{"compound": "Ca3IrAg", "space_group": "Fmmm", "method": "DFT-r2SCAN", "unit-cell volume [Å³]": 1020, "number of formula units Z": 8}
{"compound": "tetragonal TmPd6Sb", "space_group": "P4/mmm, tetragonal", "method": "DFT-r2SCAN", "unit-cell volume (8 atoms) [Å³]": 131.5}
{"compound": "cubic PtAsN", "space_group": "P213, cubic", "method": "DFT-PBEsol", "unit-cell volume (12 atoms) [Å³]": 158.8}
{"compound": "orthorhombic Ba2Bi2O7", "space_group": "Imma, orthorhombic", "method": "SevenNet-l3i5 (machine-learned potential)", "unit-cell volume [Å³]": 759.0, "number of atoms in the cell": 44}